Calculated properties

We ran r²SCAN+rVV10 on monoclinic K2Sn3I8 (space group C2/m) and found that its per-atom electron population of the occupied K(3p) states is 6.0, its normalized first moment of the occupied K 3p projected density of states about the VBM is -13.48 eV, its per-atom electron population of the occupied Sn(5s) states is 2.0, its normalized first moment of the occupied Sn 5s projected density of states about the VBM is -5.26 eV, its per-atom electron population of the occupied Sn(5p) states is 1.7 and its per-atom electron population of the occupied I(5p) states is 5.4.
We ran r²SCAN+rVV10 on orthorhombic Cu2HgSnTe2Se2 (space group Fmm2) and found that its per-atom electron population of the occupied Sn(5p) states is 2.1, its per-atom electron population of the occupied Te(5s) states is 1.8, its occupied Te 5s band center relative to the Fermi level is -11.78 eV, its per-atom electron population of the occupied Te(5p) states is 4.6, its occupied Te 5p band center relative to the Fermi level is -3.19 eV and its per-atom electron population of the occupied Se(4p) states is 4.7.
We ran r²SCAN on tetragonal Pd5Zn4In (space group P4/mmm) and found that its per-atom electron population of the occupied Pd(4d) states is 9.5, its occupied Pd 4d band center relative to the Fermi level is -3.33 eV, its per-atom electron population of the occupied Zn(3d) states is 10, its occupied Zn 3d band center relative to the Fermi level is -7.51 eV, its per-atom electron population of the occupied In(5s) states is 1.0 and its occupied In 5s band center relative to the Fermi level is -6.76 eV.
We ran r²SCAN+U on Cr2TiO4 (space group I41/amd) and found that its per-atom electron population of the occupied Cr(3d) states is 4.4, its normalized first moment of the occupied Cr 3d projected density of states about the VBM is -1.81 eV, its per-atom electron population of the occupied Ti(3d) states is 2.0, its normalized first moment of the occupied Ti 3d projected density of states about the VBM is -5.00 eV, its per-atom electron population of the occupied O(2p) states is 5.0 and its normalized first moment of the occupied O 2p projected density of states about the VBM is -4.72 eV.
When monoclinic RbUO3F (space group P21/m) is calculated with r²SCAN, the per-atom electron population of the occupied Rb(4p) states is 6.0, the normalized first moment of the occupied Rb 4p projected density of states about the VBM is -8.77 eV, the per-atom electron population of the occupied U(6d) states is 1.6, the normalized first moment of the occupied U 6d projected density of states about the VBM is -3.36 eV, the per-atom electron population of the occupied U(5f) states is 2.5 and the normalized first moment of the occupied U 5f projected density of states about the VBM is -1.81 eV.
When orthorhombic Y3RhIr2In2Ge (space group Amm2) is calculated with r²SCAN, the per-atom electron population of the occupied In(5s) states is 1.1, the occupied In 5s band center relative to the Fermi level is -6.07 eV, the per-atom electron population of the occupied In(5p) states is 2.1, the occupied In 5p band center relative to the Fermi level is -2.78 eV, the per-atom electron population of the occupied Ge(4s) states is 1.4 and the occupied Ge 4s band center relative to the Fermi level is -9.15 eV.
We ran r²SCAN on monoclinic La5Cu2Ag5 (space group C2/m) and found that its per-atom electron population of the occupied Ag(4d) states is 9.7 and its occupied Ag 4d band center relative to the Fermi level is -5.27 eV.
We ran r²SCAN on La2ZnAl (space group P4/mmm) and found that its per-atom electron population of the occupied La(5d) states is 2.5, its occupied La 5d band center relative to the Fermi level is -1.70 eV, its per-atom electron population of the occupied La(4f) states is 0.2, its occupied La 4f band center relative to the Fermi level is -0.91 eV, its per-atom electron population of the occupied Zn(3d) states is 9.9 and its occupied Zn 3d band center relative to the Fermi level is -7.22 eV.